Calculated properties

Task: estimate the r2SCAN meta-GGA result for Al7Cu2Fe [P4/mnc, No. 128].
Answer: mean Fe Bader volume 34.7 Å3, mean Cu Bader volume 19.8 Å3 and mean Al Bader volume 9.9 Å3

Task: estimate the r2SCAN meta-GGA result for Zn4AuIr2 [Cmmm, No. 65].
Answer: mean Ir Bader volume 19.6 Å3, mean Au Bader volume 19.2 Å3 and mean Zn Bader volume 12.2 Å3

Task: estimate the r2SCAN meta-GGA result for Zn4Sr3 [Cmcm, No. 63].
Answer: mean Sr Bader volume 23.2 Å3 and mean Zn Bader volume 30.4 Å3

Task: estimate the r2SCAN meta-GGA result for post-aragonite strontium carbonate.
Answer: mean Sr Bader volume 16.3 Å3, mean C Bader volume 2.9 Å3 and mean O Bader volume 13.0 Å3